AlGa2P2Sb [#156] by r2SCAN+rVV10 -> unit cell volume 136.8 Å³, number of atoms in the cell 6
ordered Ga0.5Al0.5Sb0.25As0.75 [#160] by DFT-PBE -> unit cell volume (hexagonal axes) 602.6 Å³, number of atoms in the cell 24, volume per atom 25.11 Å³
CdI2-type NiO2 by rev-vdW-DF2 -> unit cell volume (3 atoms) 29.52 Å³
Mo3B2 [#65] by DFT-r2SCAN -> unit cell volume 114.0 Å³, number of atoms in the cell 10
ZnPdSc2 [#71] by DFT-r2SCAN -> unit cell volume 145.4 Å³, number of formula units Z 2
bilayer perovskite Rh2Sr3O7 by DFT-r2SCAN -> unit cell volume (48 atoms) 627.4 Å³
Al3NiPd2 [#123] by HSE12s -> unit cell volume (6 atoms) 80.15 Å³, volume per atom 13.36 Å³
PbCs2Se2 [#72] by r2SCAN+rVV10 -> unit cell volume 848.2 Å³, number of atoms in the cell 20
Cu3NiCo [#8] by DFT-r2SCAN -> unit cell volume 334.0 Å³, number of atoms in the cell 30, volume per atom 11.13 Å³
Ni2SnGe3 [Pn-3m] by DFT (LDA) -> unit cell volume 190.9 Å³, number of atoms in the cell 12
D022-Al3Sc by DFT-r2SCAN -> unit cell volume 140.6 Å³, number of atoms in the cell 8
Ga2In3ScN6 [#8] by DFT-PBEsol -> unit cell volume 332.1 Å³, number of atoms in the cell 24, volume per atom 13.84 Å³
CeCsO2 [#123] by DFT (LDA) -> unit cell volume 84.98 Å³, number of atoms in the cell 4
Pt6FeW [#123] by DFT-PBEsol -> unit cell volume 117.7 Å³, number of formula units Z 1, volume per atom 14.71 Å³
PdCoS2Br2 [#164] by r2SCAN+rVV10 -> unit cell volume 128.2 Å³, number of atoms in the cell 6, volume per atom 21.37 Å³
Ta3C2P [#194] by DFT-r2SCAN -> unit cell volume (12 atoms) 150.6 Å³
tenorite (CuO) by r2SCAN+U+rVV10 -> unit cell volume 81.84 Å³, number of formula units Z 4
LuAgK2Cl6 [#225] by DFT-r2SCAN -> unit cell volume (40 atoms) 1155 Å³
Au2InAlS2Se2 [C2] by DFT-PBEsol -> unit cell volume (16 atoms) 380.5 Å³
In8CuY2 [#123] by DFT-r2SCAN -> unit cell volume 260.3 Å³, number of formula units Z 1
La2MoN2O2 [P-6m2] by DFT-PBE -> unit cell volume 107.5 Å³, number of formula units Z 1
SnTiSr2O6 [#87] by rigid-ion Morse (force field) (remark: doubtful) -> unit cell volume 254.7 Å³, number of atoms in the cell 20, volume per atom 12.73 Å³
FeRe2O8 [P-3m1] by DFT-r2SCAN -> unit cell volume (Z = 1) 176.6 Å³, volume per atom 16.05 Å³
beta-AlGaO3 by PET-OMAD-S (machine-learned potential) -> unit cell volume (Z = 4) 201.8 Å³